Calculated properties

- BiLuO6Sr2 [No. 12], (010) plane strained biaxially by +1.6%, remaining dimensions unchanged: r²SCAN (remark: doubtful) reciprocal of the direction-averaged inverse hole effective mass 1.284 m_0
- Ba2O6PdY [No. 225]: GGA-PBEsol density of states within about 0.2 eV of the Fermi energy 0.803 states/eV per atom, shear modulus (VRH average) 72.27 GPa, Young's modulus (Voigt–Reuss–Hill average) 185.5 GPa, elastic stiffness coefficient c11 284.5 GPa, elastic stiffness coefficient c12 71.69 GPa, elastic stiffness coefficient c44 55.54 GPa